r²SCAN+rVV10 predicts that antiperovskite K3OI has a S_vib(50 K) of 36.0 J/(mol K), a S_vib(100 K) of 88.5 J/(mol K), a S_vib(200 K) of 161.0 J/(mol K), a S_vib(298 K) of 208.0 J/(mol K), a S_vib(600 K) of 293.0 J/(mol K) and a S_vib(1000 K) of 356.5 J/(mol K). r²SCAN predicts that TaMoN (P4/nmm) has a S_vib(50 K) of 3.3 J/(mol K), a S_vib(100 K) of 16.8 J/(mol K), a S_vib(200 K) of 44.7 J/(mol K), a S_vib(298 K) of 66.9 J/(mol K), a S_vib(600 K) of 113.7 J/(mol K) and a S_vib(1000 K) of 150.3 J/(mol K).